First-principles data

Task: estimate the DFT (r2SCAN) result for the (100) surface of Y2IrO6 (space group P212121).
Answer: VBM depth below vacuum 5.19 eV

Task: estimate the DFT (r2SCAN) result for an Y3GaS6(010) slab (space group No. 36) (2 S termination above S, from the bulk band edges).
Answer: VBM depth below vacuum 7.14 eV

Task: estimate the TPSS result for a 2D slab of CdAt2 (space group No. 164) (3-layer stack).
Answer: VBM depth below vacuum 5.77 eV

Task: estimate the DFT (r2SCAN) result for a Cs2Rb2TiO4(101) slab (space group No. 2).
Answer: VBM depth below vacuum 2.75 eV

Q: What does DFT (r2SCAN) give for the (110) face of sinoite (Si2ON2)?
A: The VBM depth below vacuum is 6.92 eV.

Task: estimate the hybrid DFT (HSE06) result for a NbBO4(110) slab (space group No. 141) (2 O termination above NbB, from the bulk band edges).
Answer: VBM depth below vacuum 9.19 eV

Task: estimate the vdW-DF3-opt2 result for an In3Ga2P4Sb(11-20) slab (space group No. 160) (thickness t = 6.2 Å).
Answer: VBM depth below vacuum 5.33 eV

Q: What does hybrid DFT (HSE06) give for a HfS3(10-1) slab (space group No. 11) (S termination above 2 S, from the bulk band edges)?
A: The VBM depth below vacuum is 6.29 eV.

Task: estimate the r2SCAN+rVV10 result for a CoIr2S4(311) slab (space group No. 227).
Answer: VBM depth below vacuum 5.38 eV

Q: What does DFT (r2SCAN) give for a Bi2Mo3O12(001) slab (space group No. 14) (O termination above Bi (out of BiO), O (out of BiO), O, MoO2 and O, from the bulk band edges)?
A: The VBM depth below vacuum is 7.11 eV.

Task: estimate the DFT (r2SCAN) result for a KNaThF6(10-10) slab (space group No. 147) (F termination above a half-occupied layer of Na and F, from the bulk band edges).
Answer: VBM depth below vacuum 8.19 eV

Task: estimate the DFT (r2SCAN) result for a beta-Na3AlH6(100) slab (space group No. 225) (NaAlH4 termination above H, from the bulk band edges).
Answer: VBM depth below vacuum 4.09 eV

Task: estimate the hybrid DFT (HSE06) result for the (001) surface of SrAg2GeF8 (space group P2/m) (ending in 3 F over SrGe, from the bulk band edges).
Answer: VBM depth below vacuum 7.50 eV

Task: estimate the hybrid DFT (HSE06) result for the (001) surface of Nb2Ir2InSb (space group I-42d) (ending in half a plane of Ir over Nb2InSb, from the bulk band edges).
Answer: VBM depth below vacuum 4.67 eV

Task: estimate the hybrid DFT (HSE06) result for the (10-1) surface of SrCa(O2)2 (space group C2) (ending in 2 O over SrCa, from the bulk band edges).
Answer: VBM depth below vacuum 5.67 eV

Task: estimate the r2SCAN+rVV10 result for a Tl2S3(0001) slab (space group No. 166).
Answer: VBM depth below vacuum 6.69 eV

Q: What does DFT (r2SCAN) give for a GaSb3O6(010) slab (space group No. 36)?
A: The VBM depth below vacuum is 6.35 eV.

Task: estimate the r2SCAN+U result for a monoclinic FeNbO4(011) slab (space group No. 13) (O termination above Fe, from the bulk band edges).
Answer: VBM depth below vacuum 6.79 eV

Q: What does DFT (r2SCAN) give for a SrLa2Ga2O7(010) slab (space group No. 40)?
A: The VBM depth below vacuum is 6.02 eV.

Q: What does DFT (r2SCAN) give for a CdZnGe2As4(110) slab (space group No. 82) (CdGeAs2 termination above As, from the bulk band edges)?
A: The VBM depth below vacuum is 5.00 eV.

Task: estimate the DFT (r2SCAN) result for the (011) surface of La3NbO7 (space group C2221) (ending in O over O and O, from the bulk band edges).
Answer: VBM depth below vacuum 6.00 eV

Q: What does DFT (r2SCAN) give for the (10-10) surface of Tl3BSe3 (space group P63/m)?
A: The VBM depth below vacuum is 4.53 eV.

Task: estimate the hybrid DFT (HSE06) result for an ordered CdS0.2Se0.8(100) slab (space group No. 82) (thickness t = 14.3 Å).
Answer: VBM depth below vacuum 6.17 eV

Q: What does hybrid DFT (HSE06) give for an Y3MoO7(001) slab (space group No. 20) (2 O termination above YMo, from the bulk band edges)?
A: The VBM depth below vacuum is 5.02 eV.

Task: estimate the hybrid DFT (HSE06) result for a CaIn2HfO6(10-14) slab (space group No. 146) (O termination above O and O, from the bulk band edges).
Answer: VBM depth below vacuum 8.03 eV

Q: What does DFT (LDA) give for the (010) surface of CuSnBiTe3 (space group P21/m) (4.2 Å film)?
A: The VBM depth below vacuum is 5.02 eV.

Task: estimate the r2SCAN+rVV10 result for a Ba3AlP3(001) slab (space group No. 64).
Answer: VBM depth below vacuum 2.80 eV

Task: estimate the r2SCAN+rVV10 result for a SrSnS2(100) slab (space group No. 14) (S termination above Sn and S, from the bulk band edges).
Answer: VBM depth below vacuum 5.62 eV

Q: What does DFT (r2SCAN) give for the (100) surface of SrMgB2O5 (space group P21/c) (ending in O over O and SrB, from the bulk band edges)?
A: The VBM depth below vacuum is 6.37 eV.

Task: estimate the hybrid DFT (HSE06) result for the (001) surface of NiGeO3 (space group Pmma) (ending in O over Ge and 2 O, from the bulk band edges).
Answer: VBM depth below vacuum 8.33 eV

Q: What does DFT (r2SCAN) give for the (10-2) surface of Lu6Ge4O17 (space group P2/c)?
A: The VBM depth below vacuum is 6.66 eV.

Q: What does DFT (r2SCAN) give for a GaP3O9(011) slab (space group No. 14) (a half-occupied layer of Ga2O6 termination above P, from the bulk band edges)?
A: The VBM depth below vacuum is 8.74 eV.